Calculated properties

CsHg (P-1) by DFT (r2SCAN) => E above hull 0.0 meV per atom, E_coh 0.83 eV per atom, N(EF) 0.73 per eV per atom, γ_bare 3.42 mJ/(mol K²), D_calc 5.67 g/cc, formation enthalpy with spin-orbit coupling -0.270 eV per atom [measured: density = 5.91 g/cm³ (KHg type, triclinic)]
trigonal Ca2In6Pt (No. 164) by DFT (r2SCAN) => E above hull 104 meV per atom, E_coh 3.19 eV per atom, N(EF) 0.43 per eV per atom, γ_bare 9.09 mJ/(mol K²), D_calc 7.18 g/cc, formation enthalpy with spin-orbit coupling -0.493 eV per atom
tetragonal Ca2Ge3Rh4Sb (No. 115) by DFT (r2SCAN) => E above hull 89 meV per atom, E_coh 4.77 eV per atom, N(EF) 0.46 per eV per atom, γ_bare 10.8 mJ/(mol K²), D_calc 7.41 g/cc, formation enthalpy with spin-orbit coupling -0.752 eV per atom
Y4PdSn8 (Pmm2) by DFT (r2SCAN) => E above hull 26 meV per atom, E_coh 4.24 eV per atom, N(EF) 0.33 per eV per atom, γ_bare 10.1 mJ/(mol K²), D_calc 7.04 g/cc, formation enthalpy with spin-orbit coupling -0.648 eV per atom
cubic HfTaTc2 (No. 225) by DFT (r2SCAN) => E above hull 6 meV per atom, E_coh 7.27 eV per atom, N(EF) 0.78 per eV per atom, γ_bare 7.36 mJ/(mol K²), D_calc 13.98 g/cc, formation enthalpy with spin-orbit coupling -0.565 eV per atom
rhombohedral Hf2Ir3Mg2 (No. 166) by DFT (r2SCAN) => E above hull 63 meV per atom, E_coh 6.12 eV per atom, N(EF) 0.50 per eV per atom, γ_bare 8.33 mJ/(mol K²), D_calc 12.77 g/cc, formation enthalpy with spin-orbit coupling -0.750 eV per atom
orthorhombic ordered Mg0.1875Zn0.8125 (No. 38) by DFT (r2SCAN) => E above hull 113 meV per atom, E_coh 1.50 eV per atom, N(EF) 0.30 per eV per atom, γ_bare 0.70 mJ/(mol K²), D_calc 6.21 g/cc
tetragonal Au3Ba2In4Pt (No. 115) by DFT (r2SCAN) => E above hull 26 meV per atom, E_coh 3.64 eV per atom, N(EF) 0.51 per eV per atom, γ_bare 12.1 mJ/(mol K²), D_calc 9.72 g/cc, formation enthalpy with spin-orbit coupling -0.674 eV per atom
orthorhombic Ga4La3Zn4 (No. 71) by DFT (r2SCAN) => E above hull 18 meV per atom, E_coh 3.24 eV per atom, N(EF) 0.52 per eV per atom, γ_bare 13.4 mJ/(mol K²), D_calc 6.61 g/cc
monoclinic Ag3Br8Ni (No. 12) by r²SCAN+U+rVV10 => E above hull 25 meV per atom, N(EF) 0.48 per eV per atom, γ_bare 13.4 mJ/(mol K²), D_calc 5.36 g/cc
tetragonal AuCIrLa2 (No. 123) by DFT (r2SCAN) => E above hull 0.0 meV per atom, E_coh 5.93 eV per atom, N(EF) 0.41 per eV per atom, γ_bare 4.80 mJ/(mol K²), D_calc 10.1 g/cc, formation enthalpy with spin-orbit coupling -0.723 eV per atom
rhombohedral AgHf4N3 (No. 166) by DFT (r2SCAN) => E above hull 70 meV per atom, E_coh 6.75 eV per atom, N(EF) 0.21 per eV per atom, γ_bare 4.00 mJ/(mol K²), D_calc 12.98 g/cc, formation enthalpy with spin-orbit coupling -1.412 eV per atom
rhombohedral Ir7Y3Zn2 (No. 166) by DFT (r2SCAN) => E above hull 6 meV per atom, E_coh 6.15 eV per atom, N(EF) 0.64 per eV per atom, γ_bare 18.0 mJ/(mol K²), D_calc 13.96 g/cc, formation enthalpy with spin-orbit coupling -0.728 eV per atom
monoclinic GaSe3Ti (No. 11) by r²SCAN+rVV10 => E above hull 83 meV per atom, E_coh 4.18 eV per atom, N(EF) 0.17 per eV per atom, γ_bare 1.95 mJ/(mol K²), D_calc 5.01 g/cc
orthorhombic Dy3NiSi2 (No. 62) by DFT (r2SCAN) => E above hull 0.0 meV per atom, N(EF) 0.41 per eV per atom, γ_bare 5.76 mJ/(mol K²), D_calc 7.72 g/cc, total mag. moment w/o 4f contribution 0.87 μB per formula unit
TiCo4Sn (F-43m) by DFT (r2SCAN) => E above hull 133 meV per atom, E_coh 4.59 eV per atom, N(EF) 0.91 per eV per atom, γ_bare 12.84 mJ/(mol K²), D_calc 8.48 g/cc, formation enthalpy with spin-orbit coupling -0.116 eV per atom
orthorhombic cobalt digermanide (CoGe2) (No. 58) by DFT (r2SCAN) => E above hull 144 meV per atom, E_coh 4.09 eV per atom, N(EF) 0.24 per eV per atom, γ_bare 1.68 mJ/(mol K²), D_calc 7.33 g/cc [measured: CoGe2 (face-centered orthorhombic): density = 7.5 g/cm³]
orthorhombic O6Pd3Sn (No. 65) by DFT (r2SCAN) => E above hull 114 meV per atom, E_coh 4.08 eV per atom, N(EF) 0.35 per eV per atom, γ_bare 8.3 mJ/(mol K²), D_calc 7.58 g/cc, formation enthalpy with spin-orbit coupling -0.819 eV per atom
hexagonal CePdZn (No. 189) by DFT (r2SCAN) => E above hull 14 meV per atom, E_coh 3.85 eV per atom, N(EF) 1.00 per eV per atom, γ_bare 7.11 mJ/(mol K²), D_calc 8.23 g/cc
Ba6Au3In (P21/m) by DFT (r2SCAN) => E above hull 39 meV per atom, E_coh 3.07 eV per atom, N(EF) 0.75 per eV per atom, γ_bare 17.7 mJ/(mol K²), D_calc 5.87 g/cc, formation enthalpy with spin-orbit coupling -0.577 eV per atom
monoclinic AgCe2NP2 (No. 12) by DFT (r2SCAN) => E above hull 116 meV per atom, E_coh 4.96 eV per atom, N(EF) 0.95 per eV per atom, γ_bare 13.44 mJ/(mol K²), D_calc 6.42 g/cc
rhombohedral AgCaPdZn (No. 160) by DFT (r2SCAN) => E above hull 85 meV per atom, E_coh 3.05 eV per atom, N(EF) 0.36 per eV per atom, γ_bare 3.44 mJ/(mol K²), D_calc 6.42 g/cc
cubic AgLu2Os (No. 225) by DFT (r2SCAN) => E above hull 54 meV per atom, E_coh 5.26 eV per atom, N(EF) 0.52 per eV per atom, γ_bare 4.92 mJ/(mol K²), D_calc 13.61 g/cc, formation enthalpy with spin-orbit coupling -0.348 eV per atom
trigonal Mg3Pd2Rh (No. 164) by DFT (r2SCAN) => E above hull 0.0 meV per atom, E_coh 3.80 eV per atom, N(EF) 0.16 per eV per atom, γ_bare 2.28 mJ/(mol K²), D_calc 7.06 g/cc
hexagonal Ag3Pd2Y3 (No. 189) by DFT (r2SCAN) => E above hull 11 meV per atom, E_coh 4.23 eV per atom, N(EF) 0.69 per eV per atom, γ_bare 13.04 mJ/(mol K²), D_calc 7.66 g/cc
orthorhombic Ag5Mg6Sn (No. 71) by DFT (r2SCAN) => E above hull 28 meV per atom, E_coh 2.50 eV per atom, N(EF) 0.26 per eV per atom, γ_bare 7.2 mJ/(mol K²), D_calc 5.91 g/cc, formation enthalpy with spin-orbit coupling -0.183 eV per atom
trigonal CuO6RhTe (No. 163) by DFT (r2SCAN) => E above hull 75 meV per atom, E_coh 4.04 eV per atom, N(EF) 0.42 per eV per atom, γ_bare 8.82 mJ/(mol K²), D_calc 6.63 g/cc, formation enthalpy with spin-orbit coupling -0.850 eV per atom
Co5Si (Cmmm) by DFT (r2SCAN) => E above hull 74 meV per atom, E_coh 4.80 eV per atom, N(EF) 0.60 per eV per atom, γ_bare 8.52 mJ/(mol K²), D_calc 8.23 g/cc
τ-B6Co23 by DFT (r2SCAN) => E above hull 34 meV per atom, E_coh 5.11 eV per atom, N(EF) 0.78 per eV per atom, γ_bare 53.7 mJ/(mol K²), D_calc 8.45 g/cc
Ca4Ga2Al (R-3m) by DFT (r2SCAN) => E above hull 88 meV per atom, E_coh 2.84 eV per atom, N(EF) 0.37 per eV per atom, γ_bare 6.09 mJ/(mol K²), D_calc 2.79 g/cc
tetragonal AsPd2Sc5 (No. 140) by DFT (r2SCAN) => E above hull 62 meV per atom, E_coh 4.74 eV per atom, N(EF) 0.71 per eV per atom, γ_bare 13.28 mJ/(mol K²), D_calc 5.33 g/cc
Sc6GaP2 (Immm) by DFT (r2SCAN) => E above hull 59 meV per atom, E_coh 4.67 eV per atom, N(EF) 0.63 per eV per atom, γ_bare 13.32 mJ/(mol K²), D_calc 3.74 g/cc